First-principles data

Compound; Symmetry; System; Theory; Result
La2ZnPtO6; P21/c; holes; r2SCAN + spin-orbit coupling; "Seebeck coefficient α for a doping density of 1e+18/cm³ at 900 K 745 uV/K; Seebeck coefficient α for a doping density of 1e+19/cm³ at 900 K 547 uV/K; Seebeck coefficient α for a doping density of 1e+20/cm³ at 900 K 349 uV/K; Seebeck coefficient α for a doping density of 1e+21/cm³ at 900 K 157 uV/K"
Ti3GeO8; C222; -; r2SCAN shifted to the HSE06 gap; "refractive index extrapolated to infinite wavelength 2.20; ε_inf 4.83; index of refraction n for 589 nm light 2.28; Δn(λ → ∞) 0.012; birefringence (λ = 589 nm) 0.010; reciprocal dispersive power 21"
C₁₅H₁₀BBrF₂N₂; P1̄; -; r2SCAN+rVV10 shifted to the HSE06 gap; "refractive index extrapolated to infinite wavelength 2.01; ε_inf 4.04; index of refraction n for 589 nm light 2.49; Δn(λ → ∞) 0.651; birefringence (λ = 589 nm) 1.595; lowest photon energy with direct absorption coefficient α_dir ≥ 1 μm⁻¹ 2.27 eV"
Ni2(O3)(SO4); Pmn21; -; r2SCAN+U; paramagnetic Curie temperature θp -43 K
HfTi2N3; P4/nmm; neutral Ti-on-Hf antisite, 48-atom cell; r2SCAN; "mean outward NN displacement Δr around the defect -0.021 angstrom; greatest distance moved by any host atom 0.049 angstrom"
Ti3SiO; Cmcm; (010) surface, ending in Ti over 2 O and, on the other side, ending in 2 Ti over Si; r2SCAN; "surface energy averaged over both terminations 2.35 J m-2; mean direction-averaged surface stress (tensile positive) 1.9 N/m"
Mn₂UNpO₈ (manganese uranium neptunium oxide); Cmmm; -; HSE06; "max abs(m) in Mn atomic spheres 4.12 Bohr magnetons; max abs(m) in Np atomic spheres 1.18 Bohr magnetons; max abs(m) in U atomic spheres 0.14 Bohr magnetons"
Ca₂ZnN₂ (calcium zinc nitride); I4/mmm; lithium-on-calcium substitution; HSE06; "(0/−) acceptor level above the valence band 0.07 eV; (0/−) acceptor level below the conduction band 1.57 eV"